| Formula | Symmetry | Theory | Remark | Result |
|---|---|---|---|---|
| orthorhombic Hg2AlCrF5 | Cmmm, #65 | r2SCAN+U | - | unit-cell volume 635.4 Å³; number of formula units Z 4 |
| orthorhombic CsY2H7 | Cmmm, #65 | PBEsol | - | unit cell volume (20 atoms) 327.5 Å³ |
| Mn2InGa2 | Cmmm | HISS | not the ground state; doubtful: it relaxed to a cell whose proportions differ from the given one's by over 8% | cell volume V (10 atoms) 184.3 Å³ |
| Ga2Te2S3 | C2/m | PBEsol+D3 | doubtful: it relaxed to a cell whose proportions differ from the given one's by over 8% | cell volume 339.0 Å³; number of atoms in the cell 14 |
| rhombohedral Rb3Ac3PuO8 | R-3m, #166 | r2SCAN+U | - | unit cell volume (hexagonal axes) 986.9 Å³; number of formula units Z 3 |
| AlIn3As4 | P-43m | PET-OMAD-S (machine-learned potential) | - | volume of the unit cell 214.4 Å³; number of atoms in the cell 8 |
| monoclinic CoAgCu4 | Cm, #8 | PBEsol | - | unit cell volume (12 atoms) 145.8 Å³; volume per atom 12.15 Å³ |
| rhombohedral Ca2AuN | R-3m, #166 | WC | - | unit cell volume (hexagonal axes) 235.7 Å³; number of atoms in the cell 12 |
| HfNi2Si2 | I4/mmm | PET-OMat-S (machine-learned potential) | - | unit cell volume (Z = 2) 135.3 Å³ |
| hexagonal YCuTe2 | P6_3mc, #186 | r2SCAN+rVV10 | - | unit cell volume (8 atoms) 222.3 Å³ |
| monoclinic BaCuSn | C2/m, #12 | PBEsol | - | unit cell volume 340.1 Å³; number of atoms in the cell 12 |
| tetragonal Cu2ZnO2 | P4_12_12, #92 | r2SCAN | - | cell volume V 240.4 Å³; number of formula units Z 4 |